Computed values

Crystal	Symmetry	Case	Theory	Result
In3Al2N2As3	R3m, No. 160	-	PBEsol	minimum optical phonon frequency ω_min at the Γ point (imaginary modes negative) 30.02 cm^-1
Ge0.738Ti0.262O2	P4_2/mnm, No. 136	random alloy	HSE06	calculated band gap with SOC 3.55 eV
U3TiGe5	P6_3/mcm, No. 193	-	r2SCAN	magnetic moment 0.24 μ_B/atom
Ti5V3C4	Cm, No. 8	-	r2SCAN	unit cell dimension a 10.04 angstrom; lattice parameter b 3.039 angstrom; length of lattice vector c 10.24 angstrom